Calculated properties

[rev-vdW-DF2] tantalum carbosulfide (Ta2CS2), vanadium incorporated on the Ta sublattice in a sheet, 1 in 14: DOS within ~0.4 eV of EF = 0.278 states/eV per atom
[r²SCAN and r²SCAN+rVV10] Cd3ZnSe4 (P-43m, no. 215): ε(0) = 9.8
[r²SCAN] NdPt2B (P6222, no. 180), (0001) surface plane, half a layer of B termination above NdPt2: γ_avg = 1.61 J/m², mean surface stress (fxx + fyy)/2 (tension positive) = 0.8 N/m
[r²SCAN] Ti4MoSe4 (I4/m, no. 87): maximum ρλ over the transport axes = 29.6 ×10⁻¹⁶ Ω m²
[GGA-PBEsol] ScZrSiGeAs2 (Pmm2, no. 25): DOS within ~0.4 eV of EF = 0.516 states/eV per atom, maximum phonon frequency at Γ (simulation cell) = 297.9 cm⁻¹, ΔH_mix relative to ScZrGe2As2 (P4mm) and ScZrSi2As2 (P4mm) = 4.260 meV per atom
[GGA-PBEsol] ZrTiVSi6 (Cm): lowest optical phonon frequency at Γ (imaginary shown as negative) = 100.5 cm⁻¹
[r²SCAN+rVV10] C9H9BrO (P21/c, no. 14): CBM effective mass = 3.10 m₀
[r²SCAN+rVV10] In2GaAs3 (I-4m2, no. 119), at 600 K: lattice thermal conductivity along the a axis within a single 100 nm grain = 4.1 W/(m K), lattice contribution to the thermal conductivity along b within one grain of size 100 nm = 4.1 W/(m K), phonon thermal conductivity in the c direction inside one 100 nm grain = 2.7 W/(m K)
[r²SCAN] Ca3B2N4 (Pnnm, no. 58), at 300 K: κL,a = 1.5 W/(m K), b-axis lattice thermal conductivity = 1.6 W/(m K), c-axis phonon thermal conductivity kph = 1.7 W/(m K)
[HSE06] Zr2SnSiTe2 (P-4m2, no. 115), neutral Sn-site vacancy, 24-atom cell, from the pure elements (remark: doubtful: it includes the strain energy of another functional's geometry): energy of formation = 2.22 eV
[r²SCAN+SOC] HgAu2Te2 (C2/m, no. 12): spin splitting of the valence band = 0.00 meV, valence-band spin-splitting strength αv = 0.00 eV Å, conduction-band spin splitting = 0.00 meV, SOC-induced spin-splitting parameter α (conduction band) = 0.00 eV Å
[r²SCAN] YRu2Zn20 (Fd-3m, no. 227): modulus of elasticity in shear = 61.2 GPa, Young's modulus = 154 GPa, Poisson's ratio ν = 0.26, density ρ = 7.64 g cm⁻³, bulk modulus −V(∂P/∂V) = 106 GPa, universal anisotropic index = 0.03
[HISS] Co2AgAl2 (Cm): theoretical Eg = 0.00 eV
[r²SCAN] Lu on Ga2AsSb(001): areal energy density of the interface = -2.91 J/m²
[HSE06] glassy In–Ga–Zn–O (14.3 at.% In, 14.3 at.% Ga, 14.3 at.% Zn and 57.1 at.% O), Ga on the Zn site, mean over sites (remark: this method failed its lab check; a learned potential made the glass; only 1 of 6 sites gave a value): ε(+/−) − Ev = 3.07 eV, Ec − ε(+/−) = -0.37 eV
[r²SCAN] Ti3TaNi12 (P4/mmm): lightness in the CIE L*a*b* color space = 84, CIE a* = 4, CIELAB b* = -3, C* value in CIELAB color space = 5
[r²SCAN] HfPdAg (P4/nmm): ⟨q_Bader⟩(Hf) = 1.74 e, ⟨q_Bader⟩(Pd) = -1.07 e, ⟨q_Bader⟩(Ag) = -0.66 e
[r²SCAN] Pb3ZnSeTe3 (Pm, no. 6): harmonic average of the effective mass of holes over crystal directions = 0.572 m₀
[HSE06] TiSi(101)/Si(001) interface with N substituted for Si, 1.69×10¹⁴ per cm² (remark: another sort of site lies lower; a lone dopant may differ; an idealized interface; the same calculation in r2SCAN failed its lab check): ΔE_seg (bulk Si → interface) = -1.50 eV, segregation energy from bulk TiSi = -0.45 eV, energy to move the dopant from the silicon interior to the TiSi interior = -1.06 eV, ΔφBn, doped minus clean interface = 0.10 eV
[r²SCAN] ZrFe5Ga7 (Imm2): volume = 14.2 Å³ per atom
[r²SCAN] La3In4 (Immm, no. 71): net magnetization = 0.043 T, degree of spin polarisation at the Fermi energy = 20 %
[r²SCAN] CaTi4N6 (Cmcm, no. 63): total magnetic moment per atom = 0.00 μB per atom
[r²SCAN] NiCoPd2Te6 (R3, no. 146): electric field gradient Vzz at Ni = 0.28 ×10²¹ V/m², asymmetry parameter η of the Ni EFG tensor = 0.00, magnitude of e²qQ/h at the Ni site = 1.11 MHz, highest Ni NQR frequency = 0.555 MHz, electric field gradient Vzz at Co = 0.41 ×10²¹ V/m², asymmetry parameter η of the Co EFG tensor = 0.00
[r²SCAN] CaSc4Ir5 (P4/mmm): reflectance dip wavelength = 420 nm, reflectance at the dip = 25 %
[r²SCAN] Hf2Cu2Ga3 (Cmcm, no. 63), (1 1 2) surface plane: work function φ = 4.47 eV
[r²SCAN] ScNbAl4 (F-43m): scandium 3d occupation number per atom = 1.9, band center ε_3d − EF of occupied Sc states = -1.80 eV, niobium 4d occupation number per atom = 4.5, band center ε_4d − EF of occupied Nb states = -1.59 eV, aluminum 3p occupation number per atom = 2.3, band center ε_3p − EF of occupied Al states = -3.89 eV
[r²SCAN] Ba2ZnSi (Amm2, no. 38): lightness in the CIE L*a*b* color space = 70, CIE a* = 0.00, CIELAB b* = -2, C* value in CIELAB color space = 2
[r²SCAN with HSE06 band edges] CuIn2PS2 (I-4m2, no. 119), O incorporated on the P sublattice, in the growth that favours it most (remark: further charges may be stable): formation energy for EF in the middle of the band gap = 1.82 eV
[r²SCAN+U] Li2RaMnV2O8 (P-3): CBM effective mass = 11.00 m₀
[r²SCAN] rubidium dichromate (Rb2Cr2O7) (P-1, no. 2): electron effective mass mn* (density of states) = 16 m₀, NC (300 K) = 1.7e+21 cm^-3, spacing of the two lowest CBs = 0.00 eV, hole mass = 13 m₀, hole DOS mass mdh = 13 m₀, effective density of states for holes at room temperature = 1.2e+21 cm^-3
[r²SCAN] YGaO3 (C2/c, no. 15), (1 0 0) surface plane, Ga termination above O and 2 O: theoretical surface bandgap Eg = 4.03 eV
[PBEsol+U] rutile vanadium dioxide: total magnetic moment per atom = 0.33 μB per atom